DFT results

- C<sub>2</sub>H<sub>12</sub>BI<sub>3</sub>N<sub>2</sub> [No. 11]: r²SCAN+rVV10 H–N nearest-neighbor distance 1.02 Å, C–H nearest-neighbor distance 1.09 Å, H–B nearest-neighbor distance 1.20 Å, H–I nearest-neighbor distance 2.78 Å, I–I nearest-neighbor distance 2.89 Å
- ThSc<sub>2</sub> [No. 166]: r²SCAN unscreened Drude plasma energy 4.43 eV, smallest principal value of unscreened ħω_p 3.60 eV, lowest plasmon energy 13.12 eV, −Re(ε)/Im(ε) at a wavelength of 633 nm 0.18, total solar absorptance of an opaque surface 31 %, visible transmittance T<sub>vis</sub> at a film thickness of 10 nm 14 %
- BaZnPF [P4/nmm], holes: r²SCAN with spin–orbit coupling (remark: The undoped crystal's own electrons and holes change the coefficient by 10 μV/K or more up to 10¹⁸ per cm³ at 600 K and up to 10¹⁹ at 900 K, and the second set's often at heavier doping and lower temperature too. Those values hang on the gap, and on giving electrons and holes the same relaxation time. r2SCAN usually makes a gap too narrow. HSE06 gives these bands a gap of 1.19 eV) maximum PF/τ at 300 K 18 ×10¹⁰ W/(m K² s), maximum PF/τ at 600 K 37 ×10¹⁰ W/(m K² s), maximum PF/τ at 900 K 51 ×10¹⁰ W/(m K² s)
- Sr<sub>3</sub>ZnO<sub>4</sub> [No. 65], negative charge carriers (e⁻): HSE06 with spin–orbit coupling maximum PF/τ at 300 K 2.4 ×10¹⁰ W/(m K² s), maximum PF/τ at 600 K 6.6 ×10¹⁰ W/(m K² s), maximum PF/τ at 900 K 12 ×10¹⁰ W/(m K² s)
- Sr<sub>2</sub>Pd<sub>6</sub>Bi [No. 12]: r²SCAN elastic modulus c<sub>46</sub> -8.4 GPa
- B5N4As [I-4]: AFQMC E<sub>coh</sub> 5.861 eV/atom
- AlSeCl [Pmmn]: HSE06+D3 longest Cl–X distance (X = first-shell neighbor) 2.358 Å
- EuGa<sub>2</sub>Si<sub>2</sub>O<sub>8</sub> [No. 147]: r²SCAN formation energy per atom -2.74 eV/atom
- RbCoRhS3 [P21/m]: r²SCAN (remark: With all its spins parallel, the crystal lies 53 meV per spin above this order in r2SCAN, which is far more than in the model. So its spins don't follow the model, and none of these values can be relied on) site-averaged Co spin moment (incl. induced contributions) 2.7 μB
- fluorite-type PtSn<sub>2</sub>: r²SCAN crystal density 10.56 g/cc, energy relative to the most stable decomposition products -12 meV per atom, E<sub>coh</sub> 4.51 eV/atom, density of states at the Fermi energy 0.30 per eV per atom
- WRuP [No. 62]: r²SCAN mean atomic volume 13.4 Å3/atom
- MnV5O12 [P1]: HSE06, on the structure from r²SCAN+U optical permittivity ε<sub>opt</sub> 7.93
- Au<sub>2</sub>In<sub>3</sub>Bi<sub>2</sub> [No. 42]: r²SCAN (remark: doubtful: it includes the strain energy of another functional's geometry) formation energy per atom 0.02 eV/atom
- Tl<sub>2</sub>CrZr<sub>2</sub>Se<sub>6</sub> [No. 12]: r²SCAN+rVV10 shifted to the HSE06 gap calculated onset–gap separation (E<sub>onset</sub> − E<sub>gap</sub>) 0.21 eV, direct absorption onset at α = 10 μm⁻¹ 1.05 eV, direct contribution to the absorption coefficient at 589 nm 3.6 per μm, theoretical maximum power conversion efficiency of a 0.5 μm thick solar cell from direct absorption 21.8 %
- La<sub>3</sub>Rh<sub>2</sub>Ga<sub>4</sub> [No. 12]: r²SCAN 5d-projected local density of states at the Fermi level per eV per lanthanum atom 0.93, 4f-projected local density of states at the Fermi level per eV per lanthanum atom 0.094, 4d-projected local density of states at the Fermi level per eV per rhodium atom 0.48, 4s-projected local density of states at the Fermi level per eV per gallium atom 0.056, 4p-projected local density of states at the Fermi level per eV per gallium atom 0.44
- Y<sub>2</sub>Co<sub>2</sub>In [No. 127]: PET-OMat-S (machine-learned potential) mean atomic volume 20.0 Å3/atom
- Mg<sub>2</sub>NiRuAs<sub>2</sub> [No. 72]: r²SCAN 4p-projected electron count per As site in the occupied bands 4.2, normalized first moment of the occupied As 4p projected density of states about E<sub>F</sub> -4.47 eV
- Ta2WMo6 [C2/m]: HSE DOS within ~0.2 eV of E<sub>F</sub> 0.377 states/eV per atom
- Au3Ga4Al2 [Immm], (051) surface: r²SCAN vacuum work function 4.47 eV
- TiMoPt<sub>4</sub>Ag<sub>2</sub> [No. 115]: EAM (force field) mean atomic volume 15.6 Å3/atom
- UNpN4 [R-3m]: r²SCAN net magnetization 0.16 T, spin polarization at the Fermi level 100 %
- SrTaO2N [Ima2]: r²SCAN formation energy per atom -2.68 eV/atom
- CoGaGe [P4/nmm], Au substituting for Co, 1 in 8: PBEsol+DMFT largest persistent d-electron local moment in the paramagnet 0.358 μB, max. d-shell μ<sub>inst</sub> 1.392 μB
- ordered Mg<sub>0.5</sub>Hg<sub>0.5</sub>S [No. 8]: r²SCAN 1D u<sub>rms</sub>(Mg) at 298 K 0.135 Å, 1D u<sub>rms</sub>(Hg) at 298 K 0.181 Å, 1D u<sub>rms</sub>(S) at 298 K 0.134 Å